First-principles data

Formula & Symmetry & System & Theory & Change in total cell magnetization due to one vacancy [μ_B] \\
\hline
La3SbSe3 & Cc & neutral vacant Se site (Va_Se) & r2SCAN+rVV10 & 0.00 \\
Ba16Mn16O41 & C2/m & neutral vacant O site (Va_O) & r2SCAN+U & 2 \\
Bi2MnO6 & P312 & neutral vacant O site (Va_O) & r2SCAN+U & 0.00 \\
Sr2CuFeO5 & Pmmm & neutral vacant O site (Va_O) & r2SCAN+U & 0.95 \\
LiCuO2 & C2/m & neutral O vacancy & r²SCAN & 0.00 \\